First-principles data

When Nb₄La₁₁TlO₂₈ (#1) is calculated with hybrid DFT (HSE06), the volume of the unit cell is 663.1 Å³, the number of formula units Z is 1 and the volume per atom is 15.07 Å³.
When Ga₂Pd₄LaCa (#187) is calculated with DFT (r2SCAN), the unit cell volume is 159.7 Å³ and the number of atoms in the cell is 8.
We ran DFT-PBEsol on ZnSnAs2 (R3m) and found that its unit cell volume (hexagonal axes, Z = 3) is 299.3 Å³.
When ordered Ge₀.₂₅Si₀.₇₅ (#42) is calculated with GFN1-xTB (tight binding), the volume of the conventional unit cell is 379.2 Å³ and the number of atoms in the cell is 16.